crystal & space group & theory & remark & result \\
\hline
LuAl & Pm-3m & DFT-r2SCAN & - & net moment 0.00 μB/formula unit \\
BaTiN₂ & #152 & DFT-r2SCAN & - & magnetic moment 0.00 μB/formula unit \\
HfZr₂Ga₅Bi₂ & #139 & DFT-r2SCAN & - & magnetic moment per formula unit 0.00 μB \\
Ba₂YbCl₆ & #164 & r²SCAN+rVV10 & - & magnetic moment per formula unit 0.00 μB \\
Sc₅Ga₃ & #12 & DFT-r2SCAN & - & magnetic moment per formula unit 0.3 μB \\
Na₂GeTeO₆ & #146 & DFT-r2SCAN & - & magnetic moment per formula unit 0.00 μB \\
AcTeSe & #129 & DFT-r2SCAN & - & total spin moment per formula unit 0.00 μB \\
nickel tantalate (NiTa₂O₆) & #136 & AM05 & in its own antiferromagnetic order & magnetic moment 0.00 μB/formula unit \\
ZrCoAl₂ & #63 & DFT-r2SCAN & - & magnetic moment 0.00 μB per formula unit \\
AgTiF₆ & #2 & DFT-HSE06 & the magnetic order is undecided & net magnetic moment 0.00 μB/formula unit \\
K₂CaSc₂S₅ & #8 & r²SCAN+rVV10 & - & net moment per formula unit 0.00 μB \\
CsTiBr₃ & #194 & PW91 & doubtful: the k-mesh, or the interpolation on it, may be too coarse; other calculations of this phase find no net moment & magnetic moment 1.40 μB per formula unit \\
Ba3Sn2RuO9 & P-3m1 & DFT-PBEsol & another spin order may be lower & net magnetic moment 2.00 μB/formula unit \\
K3InP2 & Ibam & DFT-r2SCAN & - & magnetic moment per formula unit 0.00 μB \\
ZnMnTe₂ & #149 & DFT (LDA) & not the ground state & total spin moment 4.26 μB/formula unit \\
Hg2CoTaO6 & R-3 & DFT-r2SCAN & - & total magnetic moment per formula unit 0.00 μB \\